{"formula": "Mo2VSnS8", "sg": "P3m1", "case": "In substituting for Mo (site 1 of 2), 1 in 6", "xc": "SOGGA", "N(E) within ~0.4 eV of EF [states/eV per atom]": 0.348, "spin polarization near the Fermi level [%]": -12.99, "max. atomic spin moment ms [Bohr magnetons]": 0.739}